Task: estimate the DFT-r2SCAN result for KBeTiS3 (Cmcm).
Answer: spin polarization of the current 100 %

Task: estimate the r²SCAN+rVV10 result for EuGdAgTe3 (P2_1/m).
Answer: spin polarization of the current 100 %

Q: What does DFT-r2SCAN give for AgRuSbO6 (C2/c)?
A: The spin polarization of the current is 54 %.

Task: estimate the r²SCAN+rVV10 result for V2SeS3 (C2/m).
Answer: spin polarization of the current -66 %

Task: estimate the DFT-r2SCAN result for ordered LiHg0.5Zn0.5F4 (C2/m).
Answer: spin polarization of the current -4 %

Q: What does DFT-r2SCAN give for K3Sr(BO3)2 (P-3m1)?
A: The spin polarization of the current is -100 %.